compound; space group; theory; field gradient Vzz (Ca) [×10²¹ V/m²]; field gradient's asymmetry (Ca); quadrupole coupling size (Ca) [MHz]; highest NQR line (Ca) [MHz]; field gradient Vzz (As) [×10²¹ V/m²]; field gradient's asymmetry (As)
Ca4Au3As; I4/mmm; r²SCAN; -0.35; 0.96; 0.344; 0.066; 2.33; 0.00